Computed values

Task: estimate the r²SCAN result for the zinc–cadmium complex (ZnGa–CdGa) in hexagonal GaN.
Answer: E_bind (Cd_Ga^{0} + Zn_Ga^{0} -> (Cd_Ga–Zn_Ga)^{0}, positive means attraction) 0.21 eV, E_bind (Cd_Ga^{0} + Zn_Ga^{-1} -> (Cd_Ga–Zn_Ga)^{-1}, positive means attraction) 0.20 eV and E_bind (Cd_Ga^{-1} + Zn_Ga^{-1} -> (Cd_Ga–Zn_Ga)^{-2}, positive means attraction) -0.49 eV